Calculated properties

[r²SCAN] half-Heusler HfIrSb (space group F-43m): thermal pressure coefficient at 300 K (r2SCAN) = 3.19 MPa/K, r2SCAN magnitude of the average linear TEC at T = 300 K = 6.3 ppm/K
[r²SCAN] tetragonal BeB2S4 (space group I-42m, tetragonal): thermal pressure coefficient at 300 K (r2SCAN) = 1.77 MPa/K, r2SCAN-calculated strength of the thermoelastic relaxation at 300 K = 4.66 parts per thousand
[r²SCAN] cubic W3Ti (space group Fm-3m, cubic): thermal pressure coefficient at 300 K (r2SCAN) = 4.10 MPa/K, r2SCAN magnitude of the average linear TEC at T = 300 K = 5.3 ppm/K
[r²SCAN] cubic niobium carbide: thermal pressure coefficient at 300 K (r2SCAN) = 5.87 MPa/K